According to phonons at Γ and the response to a field (r2SCAN), KLiO in Cmce, #64 (temperature: 300, bands: hse06, carriers: electrons, doping: 19) has a static permittivity entered in the AMSET transport calculation of 9.3 and an effective polar optical phonon energy of 42 meV.